{"compound": "Mn3SiO5", "space_group": "C2/m", "method": "PBE+U", "cell volume V [Å³]": 430.6, "number of formula units Z": 4}
{"compound": "BaCdPb", "space_group": "P63/mmc", "method": "r²SCAN", "cell volume V (Z = 2) [Å³]": 214.5}
{"compound": "V3C2N", "space_group": "Immm", "method": "PBEsol", "cell volume V [Å³]": 103.7, "number of formula units Z": 2}
{"compound": "Bi2TiAlO6", "space_group": "R3", "method": "r²SCAN", "cell volume V (hexagonal axes, 30 atoms) [Å³]": 354.9}
{"compound": "ordered Ga0.4Al0.6Sb", "space_group": "Imm2", "method": "r²SCAN", "cell volume V (20 atoms) [Å³]": 585.7, "volume per atom [Å³]": 29.28}
{"compound": "Y6Ni6Al2Ga", "space_group": "Immm", "method": "PET-OMat-S (machine-learned potential)", "cell volume V (Z = 2) [Å³]": 562.8}
{"compound": "Mg2RhSi2", "space_group": "C2/m", "method": "r²SCAN", "cell volume V [Å³]": 333.6, "number of atoms in the cell": 20}
{"compound": "Ga2Al2PN3", "space_group": "R3m", "method": "PBEsol", "cell volume V (hexagonal axes) [Å³]": 307.2, "number of formula units Z": 3}
{"compound": "ZnTiRh2", "space_group": "Fm-3m", "method": "PBE", "cell volume V (16 atoms) [Å³]": 227.0}
{"compound": "NaSr2Nb5O10", "space_group": "Pmc21", "method": "r²SCAN", "cell volume V (Z = 4) [Å³]": 928.8, "volume per atom [Å³]": 12.90}
{"compound": "Sc4RhCo2Zn", "space_group": "R-3m", "method": "PET-OMat-S (machine-learned potential)", "cell volume V (hexagonal axes, Z = 3) [Å³]": 396.0}
{"compound": "Na5BiSe4", "space_group": "Immm", "method": "r2SCAN+rVV10", "cell volume V (Z = 2) [Å³]": 547.2}
{"compound": "Fe2P", "space_group": "P-62m", "method": "r²SCAN", "cell volume V (9 atoms) [Å³]": 98.55}
{"compound": "Na6SbBi", "space_group": "P-6m2", "method": "PBE", "cell volume V (Z = 1) [Å³]": 245.1}
{"compound": "Pb3Hg2Se5", "space_group": "R-3m", "method": "MACE-MPA-0 (machine-learned potential)", "cell volume V (hexagonal axes, 30 atoms) [Å³]": 832.0}
{"compound": "YMoN3", "space_group": "P21/m", "method": "r2SCAN+rVV10", "cell volume V (10 atoms) [Å³]": 152.2, "volume per atom [Å³]": 15.22}